* 4H-plumbous iodide, H interstitial defect (H_i): r2SCAN+rVV10, against HSE06's band edges defect's deepest level, from the nearer band edge 1.40 eV, defect's donor level, below the conduction-band bottom 1.40 eV, interstitial hydrogen's acceptor level above the valence-band top 1.54 eV